DFT results

Within HSE06, Mg3(SO4)2(SeO4) [I41/amd] is found to have a theoretical band-gap energy of 6.03 eV.
half-Heusler LiZnAs [F-43m] was studied in DD-RSH-CAM with spin-orbit coupling, where its theoretical band-gap energy equals 1.61 eV. In experiments on it, the band gap is 1.51 eV.
Within r2SCAN+U, MnSnGeO6 [P312] is found to have a theoretical band-gap energy of 2.40 eV.
A random alloy of GaN0.969P0.031 [F-43m] was studied in HSE06, where its theoretical band-gap energy equals 2.76 eV.
Within LAK, Ga3BiTe2 [I4/mmm] is found to have a theoretical band-gap energy of 0.00 eV.
Within LDA, HgF [I4/mmm] is found to have a theoretical band-gap energy of 1.16 eV.
SrSnSeO6 [P312] (on the lattice of SrSnTeO6) was studied in HSE06, where its theoretical band-gap energy equals 3.66 eV.
Y2RuO6 [P21/c] was studied in r²SCAN, where its theoretical band-gap energy equals 0.94 eV.
CuGa3As2Te2 [P-4m2] was studied in HSE06, where its theoretical band-gap energy equals 0.93 eV.
Within HSE06, Nd(OH)Se [P21/m] (remark: 4f levels left out) is found to have a theoretical band-gap energy of 3.02 eV.
Within HSE06, Cd2GaBiO6 [R3] (on the lattice of Mg2GaBiO6) is found to have a theoretical band-gap energy of 2.27 eV.
BaCd3O4 [Cmmm] was studied in r²SCAN, where its theoretical band-gap energy equals 0.00 eV.
LaSiP [Cmcm] was studied in r²SCAN, where its theoretical band-gap energy equals 0.00 eV.
Within HSE06, TiTa3Zr2N6 [R32] is found to have a theoretical band-gap energy of 0.00 eV.
AgAl7 [P4/mmm] was studied in r²SCAN, where its theoretical band-gap energy equals 0.00 eV.
C2H3CuN4S [P21/c] was studied in r2SCAN+rVV10, where its theoretical band-gap energy equals 2.25 eV.
Within HSE06, trirutile-type nickel tantalate is found to have a theoretical band-gap energy of 4.46 eV.
Within HSE06, Ba2SrOsO6 [I4/m] is found to have a theoretical band-gap energy of 0.92 eV.
Within HSE06, Fe3O2F2 [Pmma] is found to have a theoretical band-gap energy of 1.82 eV.
zinc(II) selenide [R-3m] was studied in B3LYP, where its theoretical band-gap energy equals 2.92 eV. As measured, ZnSe (sphalerite, F-43m) has a band gap of 2.58 eV (at Γ).
Within HSE06, BiXeF9 [P-1] is found to have a theoretical band-gap energy of 3.86 eV.
Within r²SCAN, Nb18P3O50 [P1] is found to have a theoretical band-gap energy of 0.00 eV.
Within r²SCAN, Sr2NiGa2 [C2/m] is found to have a theoretical band-gap energy of 0.00 eV.
PaHBr2 [P63/mmc] was studied in HSE06, where its theoretical band-gap energy equals 0.21 eV.